First-principles data

DFT (r2SCAN) gives Al3AgAs2Se2 [P-4m2] a band centre from the valence band top (filled shells, As 4p) of -2.84 eV, an electrons per atom (filled shells, Se 4p) of 4.7 and a band centre from the valence band top (filled shells, Se 4p) of -3.04 eV. r2SCAN+rVV10 predicts that AlZnCsAs2 [Cmme] has a band centre from the valence band top (filled shells, As 4s) of -9.95 eV, an electrons per atom (filled shells, As 4p) of 4.2 and a band centre from the valence band top (filled shells, As 4p) of -1.98 eV. r2SCAN+rVV10 gives Sr3SnTe4 [P4/mmm] a band centre from the valence band top (filled shells, Te 5p) of -2.00 eV. r2SCAN+rVV10 predicts that Sn3MgCs2Se8 [P212121] has a band centre from the valence band top (filled shells, Se 4p) of -1.54 eV.